Calculated properties

* Bi₂PbO₄ (space group R3̄m): r2SCAN+rVV10 hole effective mass m_h* harmonically averaged over directions 1.620 m0
* GaZn₂Y₃ (space group P4/mmm), (110) facet, d_slab = 7.5 Å: HSE06 work function Φ 3.69 eV